Simulation summary

Within DFT-r2SCAN, YNiGe2 (space group #63) is found to have a perceptual lightness L* of 75, a CIELAB red-green coordinate a* of 1, a color parameter b* of 0.00 and a CIELAB chroma of 1.
Within DFT-r2SCAN, TmRu2Ge2 (space group #139) is found to have a perceptual lightness L* of 72, a CIELAB red-green coordinate a* of 2, a color parameter b* of 3 and a CIELAB chroma of 4.
FeNi3Al4 (space group #123) was studied in DFT-r2SCAN, where its perceptual lightness L* equals 73, its CIELAB red-green coordinate a* equals 4, its color parameter b* equals 4 and its CIELAB chroma equals 6.
Within DFT-r2SCAN, SrPt2ZnAl (space group #119) is found to have a perceptual lightness L* of 80, a CIELAB red-green coordinate a* of 6, a color parameter b* of 8 and a CIELAB chroma of 10.
Within DFT-r2SCAN, Cu3Ga7 (space group Im-3m) is found to have a perceptual lightness L* of 90, a CIELAB red-green coordinate a* of 1, a color parameter b* of -2 and a CIELAB chroma of 2.
Ta12Sn3Bi (space group #47) was studied in DFT-r2SCAN, where its perceptual lightness L* equals 79, its CIELAB red-green coordinate a* equals -1, its color parameter b* equals 3 and its CIELAB chroma equals 3.
Y2Cu2Sn (space group #71) was studied in DFT-r2SCAN, where its perceptual lightness L* equals 76, its CIELAB red-green coordinate a* equals 4, its color parameter b* equals 9 and its CIELAB chroma equals 9.
Within DFT-r2SCAN, Sc3RhPt2Ga3 (space group #189) is found to have a perceptual lightness L* of 76, a CIELAB red-green coordinate a* of -5, a color parameter b* of 4 and a CIELAB chroma of 6.